DFT results

| crystal | space group | functional | remark | result |
|---|---|---|---|---|
| orthorhombic Nb3AsP2 | Fdd2, no. 43 | DFT-r2SCAN | - | unit cell volume 790.6 Å³; number of formula units Z 8 |
| tetragonal Th3SnO4 | P4/mmm, no. 123 | DFT-PBEsol | - | cell volume 143.5 Å³; number of formula units Z 1 |
| C14 ScOs2 | - | DFT-r2SCAN | - | volume of the unit cell 198.6 Å³; number of atoms in the cell 12 |
| rhombohedral Ta3NbS8 | R-3m, no. 166 | vdW-DF-cx | - | volume of the conventional unit cell (hexagonal axes) 689.2 Å³; number of formula units Z 3; volume per atom 19.14 Å³ |
| tetragonal BaMgCu | P4/nmm, no. 129 | PET-MAD-S 1.6 (machine-learned potential) | doubtful: it relaxed to a cell whose proportions differ from the given one's by over 8% | volume of the conventional unit cell (6 atoms) 176.9 Å³ |
| tetragonal Ba3ZnN2O | P4/mmm, no. 123 | SevenNet-l3i5 (machine-learned potential) | - | unit cell volume 159.7 Å³; number of formula units Z 1 |
| triclinic ZnAgGaSe2S | P1, no. 1 | DFT-r2SCAN | - | cell volume V 276.3 Å³; number of formula units Z 2 |
| tetragonal Ti4MnCo3 | P4/mmm, no. 123 | DFT-PBEsol | - | unit cell volume (8 atoms) 100.6 Å³ |
| triclinic In2AsP | P1, no. 1 | DFT-PBEsol | - | cell volume V 214.1 Å³; number of formula units Z 2 |
| CaIn3Sn2 | Cmmm | DFT-r2SCAN | - | volume of the unit cell (12 atoms) 320.3 Å³ |
| tetragonal NaLaZr2O6 | P4/mmm, no. 123 | SevenNet-l3i5 (machine-learned potential) | - | cell volume (Z = 1) 143.8 Å³ |
| hexagonal Al2SeS | P-6m2, no. 187 | PBE+D3(BJ) | - | cell volume 183.5 Å³; number of formula units Z 2 |
| AgCuZnSnO4 | I-4 | r2SCAN+rVV10 | - | cell volume V (16 atoms) 218.4 Å³; volume per atom 13.65 Å³ |
| MgSnTe2 | P4/nmm | DFT-PBEsol | - | unit cell volume (Z = 4) 458.9 Å³ |
| orthorhombic CsYCdSe3 | Cmcm, no. 63 | DFT-PBEsol | - | unit cell volume (24 atoms) 733.4 Å³ |
| rhombohedral ScBiAl2O6 | R3, no. 146 | DFT-PBE | - | unit cell volume (hexagonal axes) 321.9 Å³; number of formula units Z 3 |
| monoclinic Pt2NiPdGe2Si2 | Pm, no. 6 | DFT-PBEsol | - | cell volume (Z = 1) 118.0 Å³ |
| orthorhombic HfGaZn | Imma, no. 74 | optB86b-vdW | - | cell volume (Z = 4) 195.1 Å³; volume per atom 16.26 Å³ |
| ScZr3Sn2 | P-4m2 | DFT-r2SCAN | - | cell volume 138.9 Å³; number of atoms in the cell 6 |
| orthorhombic Ti5Sn | Cmmm, no. 65 | PET-OMAD-S (machine-learned potential) | doubtful: it relaxed to a cell whose proportions differ from the given one's by over 8% | unit cell volume (12 atoms) 206.8 Å³ |
| zinc-blende GaAs | F-43m, no. 216 | DFT (LDA) | - | conventional cell volume 177.6 Å³; number of atoms in the cell 8; volume per atom 22.21 Å³ |
| tetragonal MnAu4Al2 | I4/mmm, no. 139 | DFT-r2SCAN | - | unit cell volume (14 atoms) 243.6 Å³ |
| Cr5Ir4 | I4/mmm | DFT-HSE06 | - | cell volume (18 atoms) 226.5 Å³; volume per atom 12.59 Å³ |
| monoclinic Mn2CrSbO6 | P21/c, no. 14 | DFT-r2SCAN | - | conventional cell volume (Z = 2) 211.6 Å³; volume per atom 10.58 Å³ |